formula & symmetry & theory & unit cell volume [Å³] & number of formula units Z \\
\hline
Ag$_5$PS$_4$ & Cmc2$_1$, no. 36 & MACE-MPA-0 (machine-learned potential) & 906.0 & 4 \\